Computed values

When YbPSe₄ [P1̄, no. 2] is calculated with r2SCAN+rVV10, the N(E_F) with SOC is 0.57 per eV per atom. When V(As)⁰ in ordered AlSb₀.₁₂₅As₀.₈₇₅ [F4̄3m, no. 216] (Wyckoff position 24g (0.5, 0.25, 0.25), As-rich limit) is calculated with r²SCAN, the formation energy E_f is 4.20 eV. We ran r²SCAN on Sr2Ni8P [Amm2] and found that its V_zz at the Sr nucleus is 2.41 ×10²¹ V/m², its electric field gradient asymmetry η at the strontium nucleus is 0.67, its magnitude of C_Q(Sr) is 17.8 MHz, its maximum strontium nuclear quadrupole resonance (NQR) frequency is 2.85 MHz, its V_zz at the P nucleus is 1.19 ×10²¹ V/m² and its electric field gradient asymmetry η at the phosphorus nucleus is 0.73. We ran r²SCAN on Sc₄As₃Se [Pm3̄m, no. 221] and found that its shortest Sc–As distance is 2.73 Å and its shortest Sc–Se distance is 2.73 Å.